PBE+D4 predicts that wurtzite CdSe (#186) has a conventional cell volume (Z = 2) of 115.0 Å³ and a volume per atom of 28.76 Å³. r²SCAN gives Li<sub>3</sub>OsO<sub>4</sub> (#139) a unit cell volume (Z = 2) of 136.2 Å³. PBEsol gives RuNiSi<sub>2</sub> (#123) a unit cell volume of 46.61 Å³ and a number of formula units Z of 1. LDA predicts that TiMoN2 (P-6m2) has a cell volume V of 37.42 Å³ and a number of formula units Z of 1. WC gives CuPt-ordered Ga<sub>0.5</sub>Al<sub>0.5</sub>As a conventional cell volume (hexagonal axes) of 275.8 Å³ and a number of atoms in the cell of 12. HSE06 gives Rh2ZnGa (P4/mmm) a unit-cell volume of 53.51 Å³ and a number of atoms in the cell of 4. HSEsol gives EuPtAl<sub>2</sub> (#63) a cell volume of 334.9 Å³ and a number of formula units Z of 4. PBE+U predicts that Ba<sub>2</sub>NiTeO<sub>6</sub> (#166) has a unit cell volume (hexagonal axes) of 861.6 Å³ and a number of formula units Z of 6. r2SCAN+rVV10 gives SbI3 (C2/m) a cell volume V (16 atoms) of 663.5 Å³. PBEsol gives SrZnCdF<sub>6</sub> (#149) a cell volume (9 atoms) of 137.5 Å³ and a volume per atom of 15.27 Å³. PBEsol predicts that W<sub>2</sub>RuPt (#25) has a unit cell volume of 59.06 Å³ and a number of atoms in the cell of 4. PET-OMat-S (machine-learned potential) predicts that 4H-Cu has a conventional cell volume (4 atoms) of 47.18 Å³. GFN1-xTB (tight binding) predicts that GeSiC<sub>2</sub> (#115) has a cell volume of 47.07 Å³ and a number of formula units Z of 1. r²SCAN predicts that NiInSn<sub>2</sub> (#129) has a unit cell volume (Z = 2) of 175.0 Å³. r²SCAN gives MnRhIr<sub>2</sub> (#139) a volume of the unit cell (8 atoms) of 110.9 Å³. SevenNet-l3i5 (machine-learned potential) gives Fe2Co3Sb4 (Cm) a volume of the unit cell of 303.2 Å³ and a number of atoms in the cell of 18.